DFT results

According to r2SCAN with HSE06 band edges, Mg on Si's site in Ag2MgSiS4 in I-4 has a (-1/0) thermodynamic transition level above the valence band edge of 0.89 eV, a (-1/0) thermodynamic transition level below the conduction band edge of 2.04 eV, a (-2/-1) thermodynamic transition level above the valence band edge of 1.39 eV and a (-2/-1) thermodynamic transition level below the conduction band edge of 1.54 eV.
At the r2SCAN level, Co4 La1 Na1 P4 in P4/mmm, tetragonal shows a ρλ along the worst axis of 19.1 ×10⁻¹⁶ Ω m² and a transport spin polarisation of 21 %.